r2SCAN run on LaGa (#11) finished: unit cell volume (Z = 2) = 112.3 Å³, volume per atom = 28.07 Å³
PET-OMat-S (machine-learned potential) run on HfAuMn (#107) (remark: not the ground state) finished: volume of the unit cell = 104.5 Å³, number of formula units Z = 2, volume per atom = 17.41 Å³
HSE06 run on LaNi2AsN (#63) finished: conventional cell volume = 288.5 Å³, number of atoms in the cell = 20, volume per atom = 14.43 Å³
r²SCAN+D3(BJ) run on CsCl-type CsBr (#221) finished: unit cell volume = 78.80 Å³, number of atoms in the cell = 2
r2SCAN run on Mg6FeO8 (Fm-3m) finished: unit cell volume = 589.2 Å³, number of atoms in the cell = 60, volume per atom = 9.820 Å³
BEEF-vdW run on ZrHfAlC (P-3m1) finished: unit cell volume (8 atoms) = 136.2 Å³
r2SCAN run on TiMo (Imma) finished: unit cell volume (Z = 4) = 127.8 Å³, volume per atom = 15.97 Å³
MACE-MPA-0+D3(BJ) (machine-learned potential) run on A-type Ho2O3 (remark: not the ground state) finished: unit-cell volume = 65.73 Å³, number of formula units Z = 1
MS2 run on PrFe4P12 (#204) finished: unit cell volume (34 atoms) = 471.2 Å³, volume per atom = 13.86 Å³
r2SCAN run on CaHfO3 (#148) finished: cell volume V (hexagonal axes, Z = 6) = 404.7 Å³, volume per atom = 13.49 Å³
r²SCAN+rVV10 run on MgPuO2(OH)4·2H2O (#2) finished: unit-cell volume = 157.7 Å³, number of atoms in the cell = 18, volume per atom = 8.760 Å³
PBEsol run on Au5Sn (#12) finished: conventional cell volume (Z = 2) = 214.6 Å³
PET-OMat-S (machine-learned potential) run on LaInO3 (#74) finished: volume of the unit cell = 291.6 Å³, number of atoms in the cell = 20
vdW-DF-C09 run on Sc3Pt2Ga (#123) finished: unit cell volume (Z = 1) = 105.2 Å³
BEEF-vdW run on Zr2Si3C5 (#119) finished: volume of the conventional unit cell (20 atoms) = 254.4 Å³, volume per atom = 12.72 Å³
HSE06 run on defect chalcopyrite CdGa2S4 (#82) finished: volume of the unit cell (Z = 2) = 323.5 Å³, volume per atom = 23.11 Å³
r2SCAN run on YAg3In2 (#164) finished: cell volume = 127.4 Å³, number of formula units Z = 1, volume per atom = 21.24 Å³
r²SCAN+U run on Mg2Ni2Ta2O9 (P-3c1) finished: unit cell volume = 319.8 Å³, number of formula units Z = 2
PBEsol run on SeS3 (#229) finished: unit cell volume = 142.3 Å³, number of formula units Z = 2
PBEsol run on Fe2Co3Ga (#123) finished: unit cell volume (6 atoms) = 67.84 Å³
HSE06 run on Zn2TiPbO6 (#146) finished: volume of the unit cell (hexagonal axes) = 334.8 Å³, number of formula units Z = 3, volume per atom = 11.16 Å³
PBEsol run on BaMg2Pt (R3m) finished: unit cell volume (hexagonal axes) = 327.6 Å³, number of formula units Z = 3
optB88-vdW run on ThOS (#129) finished: unit cell volume (Z = 2) = 107.7 Å³, volume per atom = 17.95 Å³
PBEsol run on UReB3 (#194) finished: cell volume (10 atoms) = 111.2 Å³, volume per atom = 11.12 Å³
r2SCAN run on Hf3Nb3Sn2 (#155) finished: volume of the conventional unit cell (hexagonal axes) = 481.9 Å³, number of formula units Z = 3
r2SCAN run on TaIr2 (Fd-3m) finished: unit cell volume (Z = 8) = 382.4 Å³, volume per atom = 15.93 Å³
SevenNet-l3i5 (machine-learned potential) run on BaCa3Ag4Se2Te2F4 (#107) finished: cell volume V = 686.3 Å³, number of formula units Z = 2
LDA run on Al2Si2S3O3 (#1) finished: unit cell volume = 140.1 Å³, number of formula units Z = 1
LDA run on Si-II finished: unit cell volume = 59.02 Å³, number of atoms in the cell = 4
SevenNet-l3i5 (machine-learned potential) run on LaAgZn2 (#225) finished: volume of the unit cell = 339.4 Å³, number of formula units Z = 4
PET-OMAD-S (machine-learned potential) run on Zn2CdHgSe4 (#121) finished: unit-cell volume (16 atoms) = 403.9 Å³
vdW-DF3-opt2 run on ScHfPt4Si2 (#38) finished: cell volume (Z = 2) = 253.8 Å³